Simulation summary

AuAlSe2 in P42/m, holes
functional: HSE06 with spin–orbit coupling
(S²σ/τ)_max at T = 300 K: 7.6 ×10¹⁰ W/(m K² s)
(S²σ/τ)_max at T = 600 K: 18 ×10¹⁰ W/(m K² s)
(S²σ/τ)_max at T = 900 K: 25 ×10¹⁰ W/(m K² s)

Hg₂GeSiAs₄ in I4̄, No. 82, p-type conduction
functional: r2SCAN with spin–orbit coupling
remark: The undoped crystal's own electrons and holes change the coefficient by 10 μV/K or more up to 10¹⁹ per cm³ at 300 K, up to 10¹⁹ at 600 K and up to 10²⁰ at 900 K, and the second set's often at heavier doping and lower temperature too. Those values, of which some even have their sign reversed, hang on the gap, and on giving electrons and holes the same relaxation time. r2SCAN usually makes a gap too narrow
(S²σ/τ)_max at T = 300 K: 7.7 ×10¹⁰ W/(m K² s)
(S²σ/τ)_max at T = 600 K: 27 ×10¹⁰ W/(m K² s)
(S²σ/τ)_max at T = 900 K: 49 ×10¹⁰ W/(m K² s)

Ba₂SrSeO₆ in Fm3̄m, No. 225, free carriers (electrons)
functional: HSE06 with spin–orbit coupling
(PF/τ)_max (300 K, abs(S) ≥ 100 μV/K): 2.8 ×10¹⁰ W/(m K² s)
(PF/τ)_max (600 K, abs(S) ≥ 100 μV/K): 20 ×10¹⁰ W/(m K² s)

CsNbF6 in R-3, electrons
functional: HSE06 with spin–orbit coupling
remark: The electrons are so heavy that they may hop rather than move in bands, which the calculation assumes
(S²σ/τ)_max at T = 300 K: 3.5 ×10¹⁰ W/(m K² s)
(S²σ/τ)_max at T = 600 K: 2.0 ×10¹⁰ W/(m K² s)
(S²σ/τ)_max at T = 900 K: 1.4 ×10¹⁰ W/(m K² s)

Te₂SO₇ in Pmn2₁, No. 31, p-type conduction
functional: HSE06 with spin–orbit coupling
(S²σ/τ)_max at T = 300 K: 7.2 ×10¹⁰ W/(m K² s)
(S²σ/τ)_max at T = 600 K: 13 ×10¹⁰ W/(m K² s)
(S²σ/τ)_max at T = 900 K: 16 ×10¹⁰ W/(m K² s)

S (sulphur) in P3₂21, No. 154, p-type conduction
functional: HSE06 with spin–orbit coupling
(S²σ/τ)_max at T = 300 K: 13 ×10¹⁰ W/(m K² s)
(S²σ/τ)_max at T = 600 K: 24 ×10¹⁰ W/(m K² s)
(S²σ/τ)_max at T = 900 K: 31 ×10¹⁰ W/(m K² s)

BaGa₄O₇ in C2/c, No. 15, p-type conduction
functional: HSE06 with spin–orbit coupling
(S²σ/τ)_max at T = 300 K: 12 ×10¹⁰ W/(m K² s)
(S²σ/τ)_max at T = 600 K: 16 ×10¹⁰ W/(m K² s)
(S²σ/τ)_max at T = 900 K: 19 ×10¹⁰ W/(m K² s)

Zr₆O₁₁ in Pmm2, No. 25, p-type conduction
functional: r2SCAN with spin–orbit coupling
remark: The undoped crystal's own electrons and holes change the coefficient by 10 μV/K or more up to 10¹⁸ per cm³ at 600 K and up to 10¹⁹ at 900 K, and the second set's often at heavier doping and lower temperature too. Those values hang on the gap, and on giving electrons and holes the same relaxation time. r2SCAN usually makes a gap too narrow. HSE06 gives these bands a gap of 1.15 eV
(S²σ/τ)_max at T = 300 K: 4.2 ×10¹⁰ W/(m K² s)
(S²σ/τ)_max at T = 600 K: 8.3 ×10¹⁰ W/(m K² s)
(S²σ/τ)_max at T = 900 K: 14 ×10¹⁰ W/(m K² s)